When Mg7InSn2 (I4/mmm) is calculated with DFT (LDA), the density of states within about 0.2 eV of the Fermi level is 0.252 states/eV per atom.
As measured, In2O3 (Ia-3) has an electron mass of 0.3 m_e (cubic). When cubic In2O3 (carriers: electrons) is calculated with HSE06 with spin-orbit coupling where it matters, the mean electron effective mass is 0.23 electron masses.
When rhombohedral BaCa2MgAu4 (R-3m) is calculated with DFT-r2SCAN, the states at Fermi level with spin-orbit coupling is 0.52 per eV per atom.
When YSc4Ga5 (P4/mmm) is calculated with DFT-r2SCAN, the formation energy is -0.63 eV per atom.
We ran r²SCAN+rVV10 on rhombohedral Ba2CoIr (R3m) and found that its mean interband ε2 from 800 to 2500 nm is 20.
When Hf2Ga3 (Fdd2) is calculated with DFT-r2SCAN, the mean Bader basin volume (Hf) is 15.7 Å³ and the mean Bader basin volume (Ga) is 18.5 Å³.
When hexagonal PbSe2 (P63mc) is calculated with optB86b-vdW, the volume is 26.6 Å³ per atom.
When orthorhombic CrIrSi2 (Pnma) is calculated with DFT-r2SCAN, the largest atomic moment is 3.21 μB, the magnetisation is 0.65 T, the size of the spin polarisation at Fermi level is 20 % and the lead of parallel spins over the best other order is 17 meV per magnetic atom.
We ran DFT-r2SCAN on monoclinic Ni2FeSe4 (C2/m) and found that its nearest neighbours (Ni–Se) is 2.42 Å and its nearest neighbours (Fe–Se) is 2.50 Å.
We ran r²SCAN+rVV10 on Sm2InTe (Cmcm) and found that its bulk modulus is 64 GPa.
When monoclinic Sc2Cr4Fe3C3 (C2/c) is calculated with DFT-r2SCAN, the mean Bader charge (Sc) is 1.62 e, the mean Bader charge (Cr) is 0.82 e, the mean Bader charge (Fe) is -0.57 e and the mean Bader charge (C) is -1.59 e.
We ran DFT-r2SCAN on tetragonal HfFe2Pt5 (I4/mmm) and found that its net magnetic moment is 0.96 μB per atom.
We ran PBE0, Reuss's bound, as under hydrostatic pressure on hexagonal Cs2W3O9(TeO3) (P63) and found that its bulk modulus is 39 GPa.
We ran DFT-PBEsol on tetragonal Ru4CoAl5 (P4/mmm) and found that its formation energy is -0.63 eV per atom.
We ran r²SCAN+rVV10 on pyrophyllite dehydroxylate (Al2Si4O11) and found that its electron mass within layers is 0.50 m_e, its electron density of states mass is 0.51 m_e, its effective density of conduction states at 300 K is 9.1e+18 per cm³, its distance to the next conduction band is 1.57 eV, its hole mass is 6.7 m_e and its hole mass within layers is 4.5 m_e.
When an atomically thin sheet of monoclinic TaSn3S8 (C2/m) (2 layers) is calculated with r²SCAN+D3(BJ), the calculated band gap is 0.00 eV.
When Ta–Bi–Ge–La–O glass (15.8 at.% Ta, 9.5 at.% Bi, 3.9 at.% Ge, 3.6 at.% La and 67.1 at.% O) is calculated with r²SCAN+rVV10 (remark: a learned potential made the glass), the density is 7.665 g/cm³, the Young's modulus is 75.398 GPa, the mean coordination of the cations is 5.770, the mean bond length is 2.138 Å and the formation energy is -2.587 eV/atom.
When monoclinic Rh(NH3)3Cl3 (P21/m) is calculated with r²SCAN+rVV10, the electron density of states mass is 7.9 m_e, the effective density of conduction states at 300 K is 5.6e+20 per cm³, the distance to the next conduction band is 0.00 eV, the hole mass is 5.0 m_e, the hole density of states mass is 6.8 m_e and the effective density of valence states at 300 K is 4.5e+20 per cm³.
We ran DFT-r2SCAN on monoclinic Y6SiSe2S3 (C2/m) and found that its interband ε2 (0.5 eV) is 54, its interband ε2 (0.75 eV) is 22, its interband ε2 (1 eV) is 8.1, its interband ε2 (1.25 eV) is 3.8, its interband ε2 (1.5 eV) is 2.5 and its interband ε2 (2 eV) is 2.7.
When La3Pt8Sb (R3m) is calculated with DFT-r2SCAN, the interband ε2 (3 eV) is 17 and the interband ε2 (5 eV) is 9.5.
When orthorhombic NiAsP (Pmn21) is calculated with DFT-r2SCAN, the elastic constant (C44) is 99.7 GPa, the elastic constant (C55) is 64.4 GPa and the elastic constant (C66) is 111 GPa.
When monoclinic Na2CdUCl8 (P2/m) is calculated with r²SCAN+U, the effective density of valence states at 300 K is 9.8e+20 per cm³, the distance to the next valence band of its spin is 0.00 eV and the distance to the valence top of the other spin is 0.87 eV.
When Zr2TaNbO8F2 (P2) is calculated with DD-r²SCANH, the calculated band gap is 5.84 eV.
When rhombohedral HgCd4Te5 (R3m) (at 300 K) is calculated with r²SCAN+rVV10, the lattice thermal conductivity (a) is 1.5 W/(m K), the lattice thermal conductivity (b) is 1.5 W/(m K) and the lattice thermal conductivity (c) is 1.0 W/(m K).